First-principles data

Task: estimate the HSE06 result for Mg2GeSe4 (No. 227) (external pressure of 1.5 GPa).
Answer: theoretical smallest direct gap 0.240 eV
Experiment gives Mg2GeSe4 (orthorhombic, Pnma) at ambient pressure a band gap of 2.02 eV (single crystal).